- Mg4Co7Ge in Amm2: r²SCAN K0 116 GPa
- Tl2Ga2AlSb5 in R3m: PET-OMAD-S (machine-learned potential) K0 43 GPa
- wurtzite-stannite Cu2CdGeS4 in Pmn21, No. 31: r²SCAN K0 76 GPa
- Sr2PdTeO6 in C2/m, No. 12: r²SCAN K0 121 GPa